Within ΔSCF r²SCAN with transition dipole from the orbitals, NV⁻ in diamond at (−0.4, −0.4, 0)% strain is found to have a radiative decay time of 19.6 ns.